Simulation summary

MoNiTi2 (space group Fm-3m) / DFT-PBEsol / volume of the conventional unit cell 224.9 Å³ / number of formula units Z 4
Cr2MnSe4 (space group C2/m) / DFT-PBEsol / cell volume V 260.3 Å³ / number of formula units Z 2
Ba2CuO6Ru (space group P6_3/mmc) / DFT-r2SCAN / unit cell volume 532.0 Å³ / number of formula units Z 4
CGe9Sn2 (space group P3m1) / SevenNet-0 (machine-learned potential) (remark: doubtful: it relaxed to a cell whose proportions differ from the given one's by over 8%) / volume of the conventional unit cell (12 atoms) 279.7 Å³
AgBiP2Se6 (space group R-3) / PET-OMat-S+D3(BJ) (machine-learned potential) / cell volume (hexagonal axes, Z = 6) 1492 Å³
IrMo2NiSi2 (space group F-43m) / DFT-PBEsol / unit cell volume (Z = 16) 1460 Å³
PdSiV (space group Pnma) / DFT-r2SCAN (remark: doubtful) / cell volume 167.1 Å³ / number of formula units Z 4
InRu (space group Pm-3m) / PET-OMat-S (machine-learned potential) / cell volume V 33.86 Å³ / number of formula units Z 1 / volume per atom 16.93 Å³
B14Hf2In11O42Tl (space group R-3) / DFT-r2SCAN / volume of the conventional unit cell (hexagonal axes) 2302 Å³ / number of formula units Z 3
FeO6ScY2 (space group R3) / r2SCAN+U / volume of the unit cell (hexagonal axes, Z = 3) 369.6 Å³
InSbSn (space group P3m1) / SevenNet-l3i5 (machine-learned potential) / volume of the conventional unit cell (3 atoms) 92.65 Å³
AgSnYb (space group P-6m2) / DFT-r2SCAN / unit-cell volume (Z = 3) 214.0 Å³
Mg4Mo2O9 (space group P-3c1) / r2SCAN+rVV10 / volume of the unit cell 311.1 Å³ / number of formula units Z 2
HoNiIn (space group P-62m) / DFT-r2SCAN / cell volume V (9 atoms) 176.2 Å³
CSiTaZr (space group R3m) / SevenNet-0 (machine-learned potential) / volume of the conventional unit cell (hexagonal axes, Z = 3) 181.5 Å³
Na2AuGaF6 (space group C2/m) / DFT-PBEsol / cell volume V (20 atoms) 292.1 Å³
Ba2BiTl (space group Fm-3m) / DFT-r2SCAN / conventional cell volume 629.6 Å³ / number of formula units Z 4
Bi2Br10CaCdI2Mg (space group C2) / DFT-r2SCAN / cell volume (Z = 2) 1204 Å³
calcite-type BLuO3 / DFT-r2SCAN / cell volume V (hexagonal axes, 30 atoms) 337.8 Å³ / volume per atom 11.26 Å³
Co2GeIn (space group Fm-3m) / DFT-PBEsol / unit-cell volume 212.8 Å³ / number of formula units Z 4
Se3Sn3Te (space group P2_1/m) / r2SCAN+rVV10 / unit cell volume (Z = 2) 412.7 Å³
Sr5Pb3ZnO12 (space group P-62m) / DFT-r2SCAN / unit-cell volume 318.8 Å³ / number of formula units Z 1
Cl6Cs2PbSn (space group Fm-3m) / DFT-PBEsol / volume of the unit cell (Z = 4) 1371 Å³
TaNSe (space group C2/m) / DFT-r2SCAN / volume of the conventional unit cell (24 atoms) 489.5 Å³